Simulation summary

DFT-HSE06 gives ordered K2MgSn0.5Ge0.5 (space group Amm2) a theoretical Eg of 0.32 eV. r2SCAN+rVV10 predicts that C14H19BF2O3 (space group P-1) has an energy separation ΔE to the next valence band of 0.00 eV. r2SCAN+rVV10 predicts that C9H6Br3F6N3O4S2 (space group P-1) has an energy above the ground-state hull of 360 meV per atom, a cohesive energy (E_coh) of 4.32 eV/atom and a density of 2.41 g/cm3. DFT-r2SCAN predicts that BaMgZn2Al (space group I-4m2) has a Ba 5p electron count per atom (filled states) of 6.0, an occupied Ba 5p band center relative to the Fermi level of -13.52 eV, a Zn 3d electron count per atom (filled states) of 10, an occupied Zn 3d band center relative to the Fermi level of -7.27 eV, an Al 3p electron count per atom (filled states) of 3.4 and an occupied Al 3p band center relative to the Fermi level of -1.95 eV.